Calculated properties

[r2SCAN+U] hexagonal Sr5Cr3O12Cl (No. 173): electron effective mass in the ab plane = 6.7 m₀, c-axis electron effective mass = 8.5 m₀
[r2SCAN + spin-orbit coupling] Ag2GaAlS4 (I-4), electrons: Seebeck coefficient at 900 K and a carrier concentration of 1e+18 cm⁻³ = -446 μV K⁻¹, Seebeck coefficient at 900 K and a carrier concentration of 1e+19 cm⁻³ = -253 μV K⁻¹, Seebeck coefficient at 900 K and a carrier concentration of 1e+20 cm⁻³ = -97 μV K⁻¹
[DFT-r2SCAN] rhombohedral Y4ScAl2 (No. 166): formation energy per atom = -0.21 eV/atom
[r2SCAN+rVV10] orthorhombic K2PrCl5 (No. 62): shear elastic modulus = 13.6 GPa, elastic modulus = 34.3 GPa, lateral contraction ratio ν = 0.26, density = 3.03 g cm⁻³, bulk modulus of elasticity = 22.8 GPa, elastic anisotropy index Aᵁ = 0.41